Task: estimate the r²SCAN result for TiCrTc2 (space group Fm-3m).
Answer: ratio of the two largest principal plasma energies (smaller/larger) 1, solar absorptance of a flat surface 32 %, visible light transmission (VLT) at 10 nm film thickness 11 %, −Re(ε)/Im(ε) at a wavelength of 633 nm 0.09, reflectivity at 633 nm 65 % and variation of reflectance R with polarisation at 633 nm 0 points

Task: estimate the r²SCAN result for PaPt2Al (space group P6_3/mmc).
Answer: ratio of the two largest principal plasma energies (smaller/larger) 0.82, solar absorptance of a flat surface 50 %, visible light transmission (VLT) at 200 nm film thickness 0.00 %, −Re(ε)/Im(ε) at a wavelength of 555 nm 0.00, reflectivity at 555 nm 44 % and variation of reflectance R with polarisation at 555 nm 1 points